First-principles data

With r²SCAN, we obtain for mertieite-II (Pd8Sb3) a cell volume (hexagonal axes, Z = 12) of 2208 Å³.
Calculations on tetragonal PdMn8 [I4/mmm, no. 139] with PET-OMat-S (machine-learned potential) yield a cell volume (18 atoms) of 215.7 Å³.
Calculations on tetragonal Hf2TiAl [P4/mmm, no. 123] with r²SCAN yield a cell volume (4 atoms) of 75.88 Å³.
With r2SCAN+rVV10, we obtain for tetragonal SrMgBi2 [I4/mmm, no. 139] a cell volume (16 atoms) of 504.3 Å³.
With AM05, we obtain for tetragonal NaI3O8 [P-4, no. 81] a cell volume of 385.7 Å³, a number of atoms in the cell of 24 and a volume per atom of 16.07 Å³.
With r²SCAN, we obtain for triclinic In17Al6O33(BO3) [P1, no. 1] a cell volume of 702.6 Å³ and a number of atoms in the cell of 60.
Calculations on Au2AlGaS4 [I222] with rev-vdW-DF2 yield a cell volume of 344.6 Å³, a number of formula units Z of 2 and a volume per atom of 21.54 Å³.
Calculations on cubic Co3Ni [Pm-3m, no. 221] with r²SCAN yield a cell volume of 42.79 Å³ and a number of atoms in the cell of 4.
With vdW-DF-cx, we obtain for Na2LiBa3SbBi2 [Amm2] a cell volume of 618.2 Å³ and a number of atoms in the cell of 18.
Calculations on WMo2S6 [Cm] with PBE+D3(BJ) yield a cell volume (Z = 2) of 310.2 Å³.
Calculations on hexagonal SiO2 [P6/mmm, no. 191] with r²SCAN yield a cell volume of 189.7 Å³ and a number of atoms in the cell of 12.
Calculations on cubic perovskite SrTiO3 with vdW-DF-cx yield a cell volume (5 atoms) of 59.44 Å³.
Calculations on La2Zn2CrO7 [P-421m] with PBE+U yield a cell volume of 351.1 Å³ and a number of atoms in the cell of 24.
Calculations on hexagonal Ca5As3H [P63/mcm, no. 193] with PET-OMAD-S (machine-learned potential) yield a cell volume (Z = 2) of 397.7 Å³.
Calculations on tetragonal CrRu5Si4 [P4/mmm, no. 123] with r²SCAN (remark: not the ground state) yield a cell volume (Z = 1) of 125.7 Å³ and a volume per atom of 12.57 Å³.
Calculations on tetragonal V5RhGe2 [P-4m2, no. 115] with r²SCAN yield a cell volume of 105.9 Å³, a number of atoms in the cell of 8 and a volume per atom of 13.24 Å³.
With PET-MAD-S 1.6+D3(BJ) (machine-learned potential), we obtain for tetragonal TeCl4 [I41/amd, no. 141] a cell volume of 2357 Å³, a number of formula units Z of 16 and a volume per atom of 29.46 Å³.
With r2SCAN+rVV10, we obtain for monoclinic CdSnBr4 [C2/m, no. 12] a cell volume of 376.6 Å³, a number of formula units Z of 2 and a volume per atom of 31.38 Å³.
With BEEF-vdW, we obtain for cubic V7AlN2 [Fm-3m, no. 225] a cell volume (Z = 4) of 488.8 Å³.
Calculations on tetragonal La2Ir3NiP4 [P-4m2, no. 115] with CHGNet 0.3.0 (machine-learned potential) yield a cell volume of 169.2 Å³ and a number of formula units Z of 1.
With r2SCAN+U, we obtain for rhombohedral NaMgFe(SO4)3 [R-3, no. 148] a cell volume (hexagonal axes, 108 atoms) of 1386 Å³.
With GGA-PBEsol, we obtain for rhombohedral Cd2TiSnO6 [R3, no. 146] a cell volume (hexagonal axes) of 370.9 Å³, a number of formula units Z of 3 and a volume per atom of 12.36 Å³.
Calculations on trigonal GeSb4Se4 [P-3m1, no. 164] with rev-vdW-DF2 yield a cell volume of 244.2 Å³ and a number of formula units Z of 1.
Calculations on SnSi4C5 [Cm] with optB88-vdW yield a cell volume of 230.2 Å³ and a number of formula units Z of 2.